First-principles data

| Compound | Space group | Functional | Result |
|---|---|---|---|
| MgIn2S4 | R-3m | HSE06 | unit cell volume (hexagonal axes, 21 atoms) 528.1 Å³ |
| Li2PbGeS3Se | Cm, #8 | SevenNet-0 (machine-learned potential) | unit cell volume (16 atoms) 359.9 Å³ |
| CuBiTe2 | R3m, #160 | LDA | unit cell volume (hexagonal axes, 12 atoms) 374.4 Å³ |
| ordered Mg1.5Zn0.5Hf2Co3 | Pm, #6 | PBEsol | unit cell volume 215.6 Å³; number of atoms in the cell 14 |
| CdFeSn | P4/nmm, #129 | rVV10 | unit cell volume (6 atoms) 122.9 Å³ |
| LuTeCl | Pmmn | HSE06+D3 | unit cell volume (6 atoms) 180.7 Å³ |
| ordered Hg0.5Zn0.5S0.5Se0.5 | Pmm2, #25 | PET-OMat-S (machine-learned potential) | unit cell volume 100.5 Å³; number of atoms in the cell 4 |
| YAuF6 | P4_2/m, #84 | r2SCAN | unit cell volume 328.2 Å³; number of formula units Z 2 |
| Sc6NiRh | I4/mmm, #139 | r2SCAN | unit cell volume (16 atoms) 331.2 Å³; volume per atom 20.70 Å³ |
| paraelectric SbSI | - | LDA | unit cell volume 330.8 Å³; number of formula units Z 4 |
| ZrNiSb | Pnma, #62 | r2SCAN | unit cell volume (12 atoms) 213.6 Å³ |
| LuCuSi | P6_3/mmc, #194 | PET-OMAD-S (machine-learned potential) | unit cell volume 101.5 Å³; number of formula units Z 2 |
| NaBiHfTiO6 | F-43m, #216 | PBEsol | unit cell volume (40 atoms) 496.3 Å³ |
| NiFeHfO5 | Pbam, #55 | r2SCAN+U | unit cell volume 317.4 Å³; number of atoms in the cell 32 |
| BaCa | Fd-3m, #227 | LDA | unit cell volume 710.7 Å³; number of formula units Z 8; volume per atom 44.42 Å³ |
| RbMgCrF6 | P312, #149 | PBEsol | unit cell volume (Z = 1) 143.0 Å³ |